Simulation summary

Mo₃W₄ (I4/mmm) by PET-MAD-S 1.6 (machine-learned potential) => V/N 15.9 A^3/atom
Zn₇CdSe₈ (F-43m), Al_Zn center, 24g site at (0.0, 0.25, 0.25) by DD-RSH-CAM (remark: further charges may be stable) => ε(1+/0) − E_v 2.81 eV, E_c − ε(1+/0) 0.02 eV
LaCu2ZnAl (I-4m2) by DFT (r2SCAN) => real part of the dielectric function at 633 nm -5.4, optical dielectric constant (imaginary part, 633 nm) 15
amorphous Ta2O5 on Si(001) by r²SCAN with dielectric-dependent hybrid r²SCAN band edges (remark: a learned potential made the glass; this method failed its lab check) => valence band offset (barrier for holes) 4.13 eV, internal photoemission threshold 1.54 eV [experiment: the interface of Si with Ta2O5: valence band offset = 3.25 eV (Si's edge is the higher, film, XPS)]